HfGeTe (space group P4/nmm) by HSE06 + spin-orbit coupling → ratio of electrical conductivity to relaxation time at 300 K without doping 280 ×10¹⁸ per Ω m s, ratio of electrical conductivity to relaxation time at 600 K without doping 280 ×10¹⁸ per Ω m s, ratio of electrical conductivity to relaxation time at 900 K without doping 280 ×10¹⁸ per Ω m s
AgCuAl₂Se₄ (space group I4̄2m) by r2SCAN + spin-orbit coupling (remark: The undoped crystal's own electrons and holes change the coefficient by 10 μV/K or more up to 10¹⁸ per cm³ at 900 K, and the second set's often at heavier doping and lower temperature too. Those values hang on the gap, and on giving electrons and holes the same relaxation time. r2SCAN usually makes a gap too narrow. HSE06 gives these bands a gap of 1.68 eV) → undoped conductivity σ along lattice vector a divided by scattering time τ at 600 K 0.00018 ×10¹⁸ per Ω m s, undoped conductivity σ along lattice vector a divided by scattering time τ at 900 K 0.012 ×10¹⁸ per Ω m s, undoped electrical conductivity over relaxation time along the c axis at 600 K 0.00014 ×10¹⁸ per Ω m s, undoped electrical conductivity over relaxation time along the c axis at 900 K 0.0086 ×10¹⁸ per Ω m s